{"formula": "La3MgO", "sg": "Cmmm", "xc": "r2SCAN+rVV10", "interband part of Im ε(ω) at a photon energy of 3 eV": 5.5, "interband part of Im ε(ω) at a photon energy of 5 eV": 3.9}
{"formula": "MgCd2HgTe4", "sg": "P3m1", "xc": "MACE-MPA-0+D3(BJ) (machine-learned potential)", "formation enthalpy [eV atom⁻¹]": -0.4}
{"formula": "KAg2NpCl8", "sg": "P-1", "xc": "r2SCAN+rVV10 shifted to the HSE06 gap", "energy at which direct absorption first reaches 10 per micrometre [eV]": 0.33, "coefficient of direct absorption for 589 nm light [per μm]": 4.5}
{"formula": "W(110) coating on MgO(110)", "xc": "r2SCAN+rVV10", "metal–substrate distance [angstrom]": 2.25}
{"formula": "Bi7O5F11", "sg": "C2", "case": "T = 300 K", "xc": "r2SCAN meta-GGA", "lattice thermal conductivity [W/(m·K)]": 1.2, "isotopically pure lattice thermal conductivity [W/(m·K)]": 1.2, "lattice thermal conductivity at a grain size of 100 nm [W/(m·K)]": 1.1, "phononic thermal diffusivity [mm²/s]": 0.49, "heat capacity at constant volume (C_v) [MJ/(m³ K)]": 2.46, "specific-heat-weighted anharmonic phonon linewidth in percent of frequency": 7.0}
{"formula": "ErHP4O12", "sg": "P2_1/c", "xc": "HSE06 hybrid DFT", "remark": "4f levels left out", "calculated E_g^dir [eV]": 7.74}
{"formula": "Ge19P4Br4 clathrate", "xc": "r2SCAN shifted to the HSE06 gap", "long-wavelength index of refraction": 3.45, "ε_inf": 11.9, "refractive index at 589 nm": 4.12, "energy at which direct absorption first reaches 1 per micrometre [eV]": 2.38, "calculated absorption onset relative to the band gap [eV]": 0.10, "energy at which direct absorption first reaches 10 per micrometre [eV]": 2.44}
{"formula": "Y3Sn4", "sg": "Cmcm", "xc": "r2SCAN meta-GGA", "stiffness matrix element C11 [GPa]": 103, "stiffness matrix element C12 [GPa]": 45.5, "stiffness matrix element C13 [GPa]": 47.5, "stiffness matrix element C22 [GPa]": 121, "stiffness matrix element C23 [GPa]": 40.1, "stiffness matrix element C33 [GPa]": 105}
{"formula": "Tl2ReOCl5", "sg": "I4mm", "xc": "r2SCAN+rVV10 shifted to the HSE06 gap", "calculated absorption onset relative to the band gap [eV]": 0.54, "energy at which direct absorption first reaches 10 per micrometre [eV]": 4.20, "coefficient of direct absorption for 589 nm light [per μm]": 0.00, "ideal solar cell efficiency for a 0.5 μm thick absorber with direct absorption only [%]": 4.2}
{"formula": "Ba2SrIr", "sg": "Immm", "xc": "r2SCAN+rVV10", "formation enthalpy [eV atom⁻¹]": -0.2}
{"formula": "Ba2PuNbO6", "sg": "C2/m", "xc": "r2SCAN meta-GGA", "Pu spin moment magnitude (with SOC) [μ_B]": 4.08, "total spin magnetic moment with spin-orbit coupling [μB per formula unit]": 4.85}
{"formula": "SrCu6Si4", "sg": "P-6m2", "xc": "r2SCAN meta-GGA", "400–700 nm absorption cross section per volume of a sphere in water in the small-particle limit [μm²/μm³]": 19, "700–1350 nm absorption cross section per volume of a sphere in water in the small-particle limit [μm²/μm³]": 3.8}